{"compound": "Tl8S3Cl2", "space_group": "No. 12", "system": "wavelength: 1550", "method": "HSE06 with independent particles", "linear absorption coefficient at a wavelength of 1550 nm from HSE06 hybrid-functional bands [per μm]": 0, "electronic contribution to the relative permittivity from HSE06 bands at the independent-particle level": 7.93}